[r²SCAN with HSE06 band edges] H-lanthanum orthoborate, chlorine substitutional on oxygen, reduced coordinates (0.83, 0.25, 0.88), position 2e: (+/0) CTL above the VBM = 4.39 eV, (+/0) CTL below the CBM = 1.86 eV, (0/-) CTL above the VBM = 4.56 eV, (0/-) CTL below the CBM = 1.69 eV